At the HSE06 with spin–orbit coupling level, mobile holes (h⁺) in InSiTe (R-3m) shows a Seebeck coefficient at 900 K (doping 1e+18 per cm³) of 400 μV/K, a Seebeck coefficient at 900 K (doping 1e+19 per cm³) of 333 μV/K and a Seebeck coefficient at 900 K (doping 1e+20 per cm³) of 159 μV/K.

At the DFT (r2SCAN) level, Nd2Re3B6 (C2/c) shows a resistivity times mean free path along worst axis of 40.0 ×10⁻¹⁶ Ω m².